EAM (force field) gives hexagonal CoTiAl<sub>6</sub> in P-6m2, no. 187 (remark: doubtful: it relaxed to a cell whose proportions differ from the given one's by over 8%) a unit cell volume (Z = 1) of 145.6 Å³.
rev-vdW-DF2 predicts that rhombohedral COSe in R3m, no. 160 has a unit cell volume (hexagonal axes, Z = 3) of 206.4 Å³ and a volume per atom of 22.93 Å³.
HSE12 gives Zn4Hg2Se4TeS in Cm a unit cell volume (Z = 2) of 609.3 Å³.
r2SCAN gives hexagonal TiAlB<sub>4</sub> in P6/mmm, no. 191 a unit cell volume of 51.00 Å³ and a number of formula units Z of 1.
HISS gives rhombohedral Ga<sub>5</sub>P<sub>4</sub>Bi in R3m, no. 160 a unit cell volume (hexagonal axes) of 658.2 Å³ and a number of formula units Z of 3.
PBE gives Ru2RhNiAl4 in R-3m a unit cell volume (hexagonal axes, 24 atoms) of 315.6 Å³ and a volume per atom of 13.15 Å³.
PET-OMat-S (machine-learned potential) predicts that B2 TaMo has a unit cell volume (2 atoms) of 33.69 Å³.
r2SCAN gives tetragonal Na<sub>2</sub>EuTa<sub>2</sub>O<sub>7</sub> in I4/mmm, no. 139 a unit cell volume (24 atoms) of 314.6 Å³.
r2SCAN+U predicts that orthorhombic PbMn<sub>2</sub>O<sub>4</sub> in Ama2, no. 40 has a unit cell volume (Z = 4) of 351.7 Å³.
r2SCAN predicts that monoclinic MgPb<sub>3</sub>S<sub>4</sub> in C2/m, no. 12 has a unit cell volume (Z = 2) of 391.8 Å³.
PBEsol gives orthorhombic ScTaN<sub>2</sub>O in Fmmm, no. 69 a unit cell volume of 462.0 Å³ and a number of formula units Z of 8.
PET-OMat-S (machine-learned potential) gives orthorhombic In<sub>2</sub>GaPSb<sub>2</sub> in Imm2, no. 44 a unit cell volume of 367.9 Å³ and a number of formula units Z of 2.
PBE+D3(BJ) predicts that AlB2As3 in Amm2 has a unit cell volume of 476.0 Å³ and a number of atoms in the cell of 24.
r2SCAN predicts that tetragonal MnFe<sub>4</sub>N<sub>5</sub> in I-4, no. 82 has a unit cell volume of 217.4 Å³ and a number of atoms in the cell of 20.
r2SCAN predicts that Sc4InN5 in P4/nmm has a unit cell volume (80 atoms) of 930.4 Å³.
LDA predicts that Na3Li3Cl4Br2 in C2/m has a unit cell volume (24 atoms) of 465.9 Å³.
r2SCAN+rVV10 predicts that cubic Rb<sub>2</sub>SiCl<sub>6</sub> in Fm-3m, no. 225 has a unit cell volume (36 atoms) of 921.6 Å³.
HSE03 predicts that orthorhombic Al<sub>4</sub>Co<sub>4</sub>Ni<sub>4</sub>Cu<sub>3</sub>Ag in Immm, no. 71 (remark: doubtful) has a unit cell volume of 397.2 Å³ and a number of atoms in the cell of 32.
HSE06+D3 gives orthorhombic As<sub>2</sub>O<sub>3</sub> in Pnn2, no. 34 a unit cell volume of 316.6 Å³ and a number of formula units Z of 4.
LDA predicts that Sn2HfF8 in C2/m has a unit cell volume (22 atoms) of 345.2 Å³.
r2SCAN gives NaCu3O4 in Pm-3n a unit cell volume (16 atoms) of 157.8 Å³ and a volume per atom of 9.860 Å³.
MACE-MPA-0 (machine-learned potential) predicts that trigonal CaCdO<sub>2</sub> in P3<sub>1</sub>21, no. 152 has a unit cell volume (Z = 3) of 203.1 Å³ and a volume per atom of 16.92 Å³.
r2SCAN predicts that orthorhombic NaCdF<sub>3</sub> in Pnma, no. 62 has a unit cell volume (20 atoms) of 277.8 Å³.
HSE06 predicts that rutile (TiO<sub>2</sub>) has a unit cell volume of 61.78 Å³ and a number of atoms in the cell of 6.
HSE06 predicts that Ni3ZnO7 in R-3 has a unit cell volume (hexagonal axes, Z = 6) of 668.7 Å³.
LDA gives monoclinic Ir<sub>2</sub>MoWO<sub>10</sub> in Cm, no. 8 a unit cell volume (28 atoms) of 354.8 Å³.
r2SCAN gives NaHgPS4 in I-4 a unit cell volume (Z = 2) of 375.7 Å³.
MACE-MPA-0 (machine-learned potential) predicts that tetragonal Mn<sub>3</sub>Pb in P4mm, no. 99 (remark: doubtful) has a unit cell volume (4 atoms) of 64.77 Å³.
PBEsol gives Na3LiCu2As2 in Pm a unit cell volume (8 atoms) of 155.8 Å³.
r2SCAN gives VGeSi in I4mm a unit cell volume of 81.02 Å³ and a number of atoms in the cell of 6.
PBE predicts that fcc NbH<sub>2</sub> has a unit cell volume (Z = 4) of 94.56 Å³ and a volume per atom of 7.880 Å³.
r2SCAN gives trigonal ZrPd<sub>2</sub>O<sub>6</sub> in P-31m, no. 162 a unit cell volume of 101.7 Å³ and a number of formula units Z of 1.